[SevenNet-l3i5 (machine-learned potential)] ZrGa2Al (I-4m2): unit cell volume (8 atoms) = 140.4 Å³
[GGA-PBE] MnS (manganese monosulfide) (R-3m): cell volume V (hexagonal axes, Z = 3) = 101.4 Å³
[GGA-PBEsol] Ti3Co2Au3 (P-62m): cell volume V (8 atoms) = 116.6 Å³
[GGA-PBEsol] Y6RuGa2 (P-62m): unit cell volume (Z = 1) = 221.9 Å³, volume per atom = 24.66 Å³
[GGA-PBEsol] WSiC2 (P3m1): conventional cell volume (Z = 1) = 46.21 Å³, volume per atom = 11.55 Å³
[r²SCAN] LaTaO4 (lanthanum orthotantalate) (C2/c): conventional cell volume (24 atoms) = 331.7 Å³
[r2SCAN+rVV10] KAgCu2Te2 (C2/m): conventional cell volume = 579.1 Å³, number of atoms in the cell = 24
[GFN1-xTB (tight binding)] Ti6SeO5 (P-62m): conventional cell volume = 138.8 Å³, number of atoms in the cell = 12
[optB88-vdW] Ni2Si (dinickel silicide) (I4/mmm): unit-cell volume (6 atoms) = 75.22 Å³
[GFN1-xTB (tight binding)] Sn7Si (P-43m): cell volume = 259.7 Å³, number of formula units Z = 1
[r²SCAN] YPdCuSn (F-43m): unit-cell volume = 298.4 Å³, number of atoms in the cell = 16
[MACE-MPA-0+D3(BJ) (machine-learned potential)] CuMn2BiSe4 (Cm): cell volume V = 389.9 Å³, number of formula units Z = 2, volume per atom = 24.37 Å³
[Stillinger-Weber (force field)] Hg5STe4 (Imm2): unit cell volume = 634.4 Å³, number of formula units Z = 2, volume per atom = 31.72 Å³
[PBE+D3(BJ)] PbCdTe2 (R3m): cell volume V (hexagonal axes) = 444.8 Å³, number of atoms in the cell = 12
[PBEsol0] ZnIn2PbAs4 (I-42m): volume of the unit cell = 426.8 Å³, number of formula units Z = 2
[GGA-PBEsol] Mg2NiGaO6 (R3): conventional cell volume (hexagonal axes) = 286.9 Å³, number of atoms in the cell = 30
[r²SCAN] NaGa2 (Imma): unit-cell volume = 243.5 Å³, number of atoms in the cell = 12
[GGA-PBEsol] Pd5Hg (P4/mmm): volume of the conventional unit cell (Z = 1) = 92.26 Å³, volume per atom = 15.38 Å³
[GGA-PBE] Li3Ga (Fm-3m): cell volume V (Z = 4) = 259.8 Å³, volume per atom = 16.24 Å³
[r²SCAN] CdIn2GeN4 (Pnma): unit cell volume = 465.9 Å³, number of atoms in the cell = 32
[PET-OMAD-S (machine-learned potential)] GaSe2 (P1): conventional cell volume = 144.3 Å³, number of formula units Z = 2
[r²SCAN] SiGe7 (P-43m): unit-cell volume = 179.4 Å³, number of formula units Z = 1
[AM05] NaAgF2 (C2/m): volume of the conventional unit cell (8 atoms) = 125.9 Å³, volume per atom = 15.73 Å³
[GGA-PBEsol] B2 TaRu: unit cell volume (Z = 1) = 30.94 Å³, volume per atom = 15.47 Å³
[r2SCAN+U] Ga2VO4 (P4122): unit cell volume (28 atoms) = 291.8 Å³
[r2SCAN+rVV10] Cs2PbHgCl6 (P21/c): cell volume = 640.6 Å³, number of atoms in the cell = 20
[HSE] IrAl8 (I4/mmm): unit cell volume = 276.7 Å³, number of formula units Z = 2
[r²SCAN] Ga2NbO5 (P-1): volume of the conventional unit cell (64 atoms) = 744.3 Å³, volume per atom = 11.63 Å³
[r²SCAN] MnCu14Sn (P4/mmm): unit cell volume = 197.1 Å³, number of formula units Z = 1
[vdW-DF] PtRhAl2 (I-4m2): cell volume = 120.4 Å³, number of atoms in the cell = 8, volume per atom = 15.05 Å³
[HSE] AgCuHgCl4 (I-4): conventional cell volume = 393.1 Å³, number of formula units Z = 2
[LAK] AgCuPdAl (F-43m): volume of the unit cell (16 atoms) = 243.4 Å³, volume per atom = 15.21 Å³